DFT results

V2Zn5Pt (space group C222, no. 21) by hybrid DFT (HSE06) → E_f -0.22 eV/atom
Ta2Hf2GeSi (space group P4mm, no. 99) by optB88-vdW → E_f -0.20 eV/atom
ScAgInSn (space group Pmmm, no. 47) by DFT (r2SCAN) → E_f -0.37 eV/atom
MgNi2P2 (space group I4/mmm) by hybrid DFT (HSE06) (remark: doubtful: it includes the strain energy of another functional's geometry) → E_f -0.61 eV/atom
Ac2O3 (space group Ia-3, no. 206) by DFT (r2SCAN) → E_f -3.60 eV/atom
Zr3Pt3In2Al (space group Amm2, no. 38) by DFT (r2SCAN) → E_f -1.01 eV/atom
LiSr2TeF3 (space group P4/nmm, no. 129) by DFT (r2SCAN) → E_f -3.27 eV/atom
KScSe2 (space group R-3m, no. 166) by r²SCAN+rVV10 → E_f -1.89 eV/atom
PbCu3V2O8Cl2 (space group Ibam) by r²SCAN+U → E_f -1.60 eV/atom
W0.5Ta0.5S2 (space group R3m, no. 160), disordered solid solution by r²SCAN+rVV10 → E_f -1.06 eV/atom
MnPtPaO6 (space group C2/c, no. 15) by DFT (r2SCAN) → E_f -2.14 eV/atom
Rb3EuSb2O6 (space group P-3m1, no. 164) by DFT (r2SCAN) → E_f -2.01 eV/atom
Hf2InGa (space group P4/mmm, no. 123) by hybrid DFT (HSE06) → E_f -0.35 eV/atom
SrTiPb2O6 (space group F-43m, no. 216) by DFT (r2SCAN) → E_f -2.22 eV/atom
TiW3P4 (space group Pm) by DFT (PBEsol) → E_f -0.68 eV/atom
W2Si (space group Fddd, no. 70) by DFT (r2SCAN) → E_f -0.16 eV/atom
La2Ni3SnGe4 (space group P-4m2, no. 115) by DFT (r2SCAN) → E_f -0.61 eV/atom
CuNi3S8 (space group R-3, no. 148) by DFT (r2SCAN) → E_f -0.36 eV/atom
RbNa4AuP2 (space group R-3m, no. 166) by DFT (r2SCAN) → E_f -0.53 eV/atom
Ni3Si0.75Sn0.25 (space group Pm-3m), random alloy by DFT (r2SCAN) → E_f -0.34 eV/atom
Y2CoNiB2N2 (space group P-4m2, no. 115) by TPSS → E_f -1.14 eV/atom
C4N2H12Br (space group P21/c, no. 14) by DFT (r2SCAN) → E_f -0.29 eV/atom
La3CuGeSe7 (space group P63, no. 173) by BLYP → E_f -1.43 eV/atom
KFe4HC13O13 (space group Cc, no. 9) by r²SCAN+rVV10 → E_f -0.72 eV/atom